Simulation summary

formula; space group; functional; result
orthorhombic AgNi; Cmmm, no. 65; WC; unit cell volume (16 atoms) 218.9 Å³
orthorhombic Ta3Pt4Cu; Pmmm, no. 47; HSE06; "unit cell volume 124.2 Å³; number of atoms in the cell 8"
K3PdPu2O9; P-3m1; r2SCAN; "unit cell volume 211.3 Å³; number of formula units Z 1; volume per atom 14.09 Å³"
tetragonal LaYAl4; I-4m2, no. 119; PET-OMAD-S (machine-learned potential); "unit cell volume 248.5 Å³; number of atoms in the cell 12; volume per atom 20.71 Å³"
inverse perovskite Ba3PbO; Pm-3m, no. 221; r2SCAN+D3(BJ); "unit cell volume 162.8 Å³; number of formula units Z 1"
orthorhombic Al2In2NPAs2; Pmm2, no. 25; r2SCAN; "unit cell volume (Z = 1) 168.1 Å³; volume per atom 21.01 Å³"
rhombohedral IrBO3; R-3c, no. 167; PBEsol; "unit cell volume (hexagonal axes) 273.8 Å³; number of formula units Z 6"
orthorhombic CdIn2SnSb4; Pmn2_1, no. 31; r2SCAN+rVV10; "unit cell volume (Z = 2) 552.5 Å³; volume per atom 34.53 Å³"